With r²SCAN+rVV10, we obtain for NH4BC4N4 [I41/a] an electron effective mass m* of 16.00 mₑ. Calculations on HfS$_6$Ti$_2$ [P$\bar{3}$1m, trigonal] with r²SCAN+rVV10 yield an electron effective mass m* of 0.74 mₑ. Calculations on Ac$_2$H$_4$Se [R$\bar{3}$m, rhombohedral] with r2SCAN yield an electron effective mass m* of 1.10 mₑ. Calculations on H$_6$Na$_2$O$_6$Zr [P$\bar{3}$, trigonal] with r²SCAN+rVV10 yield an electron effective mass m* of 3.10 mₑ. With r²SCAN+rVV10, we obtain for AgCl$_2$Cs$_2$F$_2$ [Cmce, orthorhombic] an electron effective mass m* of 4.00 mₑ. With r²SCAN+rVV10, we obtain for Ca$_3$Sb$_3$Sm [Cc, monoclinic] an electron effective mass m* of 1.30 mₑ. Calculations on AgBC$_4$N$_3$P [R3m, rhombohedral] with HSE06 yield an electron effective mass m* of 3.25 mₑ. Calculations on C$_8$H$_{12}$N$_4$ [P$\bar{1}$, triclinic] (+2.4% uniaxial strain along [001]) with HSE06+D3 yield an electron effective mass m* of 3.34 mₑ.